First-principles data

monoclinic lanthanum titanium niobium oxide (LaTiNbO6) (C2); r²SCAN; elastic stiffness constant C44 72.3 GPa; elastic stiffness constant C55 72.6 GPa; elastic stiffness constant C66 36.4 GPa; elastic stiffness constant C15 -32.5 GPa; elastic stiffness constant C25 -20.9 GPa; elastic stiffness constant C35 -46.5 GPa
triclinic NdMoO4Br (P-1); r²SCAN; elastic stiffness constant C45 -0.6 GPa; elastic stiffness constant C46 0.7 GPa; elastic stiffness constant C56 1.4 GPa